DFT results

Q: What does r2SCAN+D3(BJ) give for stannite Cu₂CdSiTe₄?
A: The volume of the conventional unit cell is 439.9 Å³ and the number of atoms in the cell is 16.

Task: estimate the r2SCAN+U result for V₂O₃F [Amm2].
Answer: unit-cell volume 125.5 Å³ and number of atoms in the cell 12

Task: estimate the HSE06+D3(BJ) result for ZnSb₂Te [R3m].
Answer: cell volume (hexagonal axes) 352.9 Å³, number of formula units Z 3 and volume per atom 29.40 Å³

Task: estimate the r²SCAN result for LiYZr₂O₆ [Pmn2₁].
Answer: conventional cell volume 258.0 Å³, number of formula units Z 2 and volume per atom 12.90 Å³

Task: estimate the r2SCAN+D3(BJ)-ATM result for Rb₂CdF₄ [I4/mmm].
Answer: volume of the conventional unit cell 267.6 Å³ and number of atoms in the cell 14

Task: estimate the r²SCAN result for Ti₂W₂AgCu₅ [P4mm].
Answer: unit-cell volume (10 atoms) 141.5 Å³

Q: What does r2SCAN+rVV10 give for Bi₄As₃Se [Pm]?
A: The volume of the unit cell (8 atoms) is 221.4 Å³.

Task: estimate the rev-vdW-DF2 result for SnS₂ [R3̄m].
Answer: conventional cell volume (hexagonal axes, 27 atoms) 621.9 Å³

Task: estimate the r²SCAN result for CdTiBr₆ [R3̄].
Answer: unit cell volume (hexagonal axes, 24 atoms) 678.2 Å³

Task: estimate the SevenNet-l3i5 (machine-learned potential) result for Pb₂Hg₂S₃Te [Pmmm].
Answer: unit-cell volume 212.8 Å³ and number of formula units Z 1

Task: estimate the r²SCAN result for HfTa2NbO8 [Imm2].
Answer: unit-cell volume (Z = 2) 287.4 Å³ and volume per atom 11.98 Å³

Q: What does MACE-MPA-0 (machine-learned potential) give for Fe₆Ga₂N [Fm3̄m]?
A: The unit cell volume is 404.4 Å³ and the number of formula units Z is 4.